Simulation summary

According to HSE06 hybrid DFT, a Pt dopant on an Au site in Ca4AuGa3 in Pmm2 (site fraction 1/4) has a density of states within about 0.4 eV of the Fermi energy of 0.496 states/eV per atom.
At the r²SCAN+SOC level, CdAu2Ag6Zn3 in C2/m shows a density of states within about 0.4 eV of the Fermi energy of 0.262 states/eV per atom.
At the HSE06 hybrid DFT level, a Gd dopant on a La site in La2AuIn8 in P4/mmm (site fraction 1/8) shows a density of states within about 0.4 eV of the Fermi energy of 0.355 states/eV per atom, a spin polarization P close to the Fermi level of -0.25 %, a net spin magnetic moment per cell of 7.03 μB and a maximum spin magnetic moment on a single atom of 7.215 μB.
At the HSE03 level, TaNbSe in I4mm shows a density of states within about 0.4 eV of the Fermi energy of 0.506 states/eV per atom.
At the SOGGA level, the neutral N vacancy in Ca3N in P63/mcm (calculated in a cell of 24 atoms) shows a density of states within about 0.4 eV of the Fermi energy of 0.690 states/eV per atom.
According to mBEEF, a P dopant on an As site in Nb2BAs in P63/mmc (site fraction 1/8) has a density of states within about 0.4 eV of the Fermi energy of 0.281 states/eV per atom.
At the HSE06 hybrid DFT level, a neutral Cu antisite on the Pt site in PtPd6Cu in P4/mmm (calculated in a cell of 32 atoms) shows a density of states within about 0.4 eV of the Fermi energy of 0.908 states/eV per atom.
At the GGA-PBEsol level, Cr2MoNb2N5 in P1 shows a density of states within about 0.4 eV of the Fermi energy of 0.463 states/eV per atom, a spin polarization P close to the Fermi level of 15.46 % and a maximum spin magnetic moment on a single atom of 2.058 μB.
At the r²SCAN+SOC level, the neutral Ga vacancy in Mg3Pd2AuGa3 in P-62m (calculated in a cell of 27 atoms) shows a density of states within about 0.4 eV of the Fermi energy of 0.321 states/eV per atom.
At the r2SCAN meta-GGA level, TiZn5 in P2/m shows a density of states within about 0.4 eV of the Fermi energy of 0.434 states/eV per atom.
According to BLYP, an Au dopant on a Pd site in WIr2Pd in P-6m2 (doped with 25% gold and biaxially strained by +0.75% in the (0001) plane) has a density of states within about 0.4 eV of the Fermi energy of 0.596 states/eV per atom.
According to GGA-PBEsol, a neutral Ca interstitial in Ca3TlN in Pm-3m (40-atom cell) has a density of states within about 0.4 eV of the Fermi energy of 0.653 states/eV per atom.
According to GGA-PBEsol, the neutral Ta vacancy in a sheet of TaPdNiTe3 (calculated in a cell of 36 atoms) has a density of states within about 0.4 eV of the Fermi energy of 0.595 states/eV per atom.
At the DFT-LDA level, LaSc2Al3N6 in P3m1 (in the YSc2Al3N6 lattice) shows a density of states within about 0.4 eV of the Fermi energy of 0.194 states/eV per atom.
At the SG4 level, a Zr dopant on a Nb site in Nb3S4 in P63/m (site fraction 1/12) shows a density of states within about 0.4 eV of the Fermi energy of 0.382 states/eV per atom.
According to GGA-PBEsol, Mn2Fe2Pd3 in Imm2 (remark: doubtful) has a density of states within about 0.4 eV of the Fermi energy of 1.047 states/eV per atom, a spin polarization P close to the Fermi level of 4.10 % and a maximum spin magnetic moment on a single atom of 2.517 μB.